First-principles data

| Compound | Space group | Functional | Remark | κ_L anisotropy (max/min) at 300 K from the r²SCAN phonon BTE | Lattice thermal conductivity along the least conductive direction at 300 K (BTE, r2SCAN) [W/m-K] | Isotropically averaged lattice contribution to the thermal conductivity at 300 K (vdW-corrected r2SCAN) [W/m-K] |
|---|---|---|---|---|---|---|
| CrPSe2S2 | C2/m, #12 | Boltzmann equation in r2SCAN+rVV10 | without scattering by spins | 6.54 | 1.23 | 5.07 |